Pd2As in No. 36 was studied in r2SCAN meta-GGA, where its conventional cell volume (24 atoms) equals 377.3 Å³.
Within GGA-PBE, CsBi3Se5 in No. 62 is found to have a volume of the unit cell (Z = 4) of 1235 Å³.